r2SCAN gives BaAuGa (P213) a superconducting temperature at other mu star (0.10) of 0.00 K and a superconducting temperature at other mu star (0.16) of 0.00 K.
r2SCAN gives W₃Co₂₀B₆ (Fm3̄m) a plasma frequency of 1.74 eV, a rms Fermi velocity of 1.19 ×10⁵ m/s, a resistivity times mean free path of 23.1 ×10⁻¹⁶ Ω m² and a spin polarisation of current of 30 %.